DFT results

At the r2SCAN+U level, tetragonal NiRhTeO6 (space group No. 102) shows a one-dimensional rms displacement of Ni atoms at 0 K of 0.037 Å, a one-dimensional rms displacement of Rh atoms at 0 K of 0.028 Å, a one-dimensional rms displacement of Te atoms at 0 K of 0.027 Å and a one-dimensional rms displacement of O atoms at 0 K of 0.053 Å.

According to r2SCAN+rVV10, Os(0001) on HfC(110) (rock salt structure) has an equilibrium interface separation deq of 1.60 Å.